With r2SCAN with HSE06 band edges, we obtain for F on the O site (FO) in NiCa<sub>4</sub>O<sub>6</sub> (R-3c, No. 167) (remark: further charges may be stable) a transition level above valence band (+1/0) of 1.49 eV and a transition level below conduction band (+1/0) of 1.55 eV.

Calculations on Mn on Ge's site in rutile GeO2 (P42/mnm) with r2SCAN with HSE06 band edges yield a transition level above valence band (0/-1) of 3.20 eV and a transition level below conduction band (0/-1) of 0.54 eV.

Calculations on C on the O site (CO) in Nb<sub>6</sub>Mg<sub>3</sub>O<sub>11</sub> (P-3m1, No. 164) (site 3f at 0.5 0 0.5) with r2SCAN with HSE06 band edges (remark: further charges may be stable) yield a transition level above valence band (0/-1) of 0.77 eV, a transition level below conduction band (0/-1) of 0.46 eV and a transition level above valence band (-1/-2) of 1.07 eV.

With r2SCAN+rVV10 with HSE06 band edges, we obtain for N on Te's site in InTe (R-3m) a transition level above valence band (0/-1) of 0.10 eV and a transition level below conduction band (0/-1) of 0.86 eV.

Calculations on a missing Se atom (VSe) in Sc<sub>2</sub>Se<sub>2</sub>S (C2/m, No. 12) with HSE06 (remark: further charges may be stable) yield a transition level above valence band (+2/+1) of 1.48 eV, a transition level below conduction band (+2/+1) of 0.05 eV, a transition level above valence band (+1/0) of 1.52 eV and a transition level below conduction band (+1/0) of 0.01 eV.

With r2SCAN+rVV10 with HSE06 band edges, we obtain for the Ti self-interstitial (Ti<sub>i</sub>) in 1T-titanium disulfide (remark: further charges may be stable; Its formation energy is below zero at every Fermi level, so either the crystal takes up this defect in bulk, or a competing phase that would limit it isn't listed) a transition level above valence band (+1/0) of 0.62 eV and a transition level below conduction band (+1/0) of 0.00 eV.

With r2SCAN+rVV10 with HSE06 band edges, we obtain for Rb_Pt in Rb2PtCl6 (Fm-3m) a transition level above valence band (+2/+1) of 0.41 eV, a transition level below conduction band (+2/+1) of 2.75 eV, a transition level above valence band (-2/-3) of 2.63 eV and a transition level below conduction band (-2/-3) of 0.52 eV.

With HSE06, we obtain for S on F's site in BaCa2(CO3)2F2 (Cmcm) a transition level above valence band (+3/+2) of 0.57 eV, a transition level below conduction band (+3/+2) of 6.21 eV, a transition level above valence band (+2/+1) of 0.82 eV, a transition level below conduction band (+2/+1) of 5.96 eV, a transition level above valence band (+1/0) of 2.52 eV and a transition level below conduction band (+1/0) of 4.26 eV.

Calculations on holes trapped by the film itself in amorphous SnO2 (mean over sites) with HSE06 (remark: this method failed its lab check; a learned potential made the glass) yield a transition level above valence band (+2/+1) of 1.73 eV, a transition level below conduction band (+2/+1) of 0.57 eV, a transition level above valence band (+1/0) of 0.95 eV, a transition level below conduction band (+1/0) of 1.35 eV, a transition level above valence band (+2/0) of 1.34 eV and a transition level below conduction band (+2/0) of 0.96 eV.

With HSE06, we obtain for Si on the Ga site (SiGa) in Ga<sub>4</sub>LaNaS<sub>8</sub> (Fddd, No. 70) (site 32h at 0.12 0.26 0.75) (remark: further charges may be stable) a transition level above valence band (+1/0) of 3.13 eV, a transition level below conduction band (+1/0) of 0.10 eV, a transition level above valence band (0/-1) of 3.19 eV and a transition level below conduction band (0/-1) of 0.03 eV.

Calculations on the Ge self-interstitial (Ge<sub>i</sub>) in tetragonal garnet calcium metagermanate with HSE06 (remark: further charges may be stable) yield a transition level above valence band (+4/+2) of 2.38 eV, a transition level below conduction band (+4/+2) of 2.20 eV, a transition level above valence band (+2/0) of 3.73 eV and a transition level below conduction band (+2/0) of 0.84 eV.

Calculations on interstitial Ga in CaGa2O4 (Pna21) with r2SCAN with HSE06 band edges yield a transition level above valence band (+1/0) of 4.83 eV and a transition level below conduction band (+1/0) of 0.04 eV.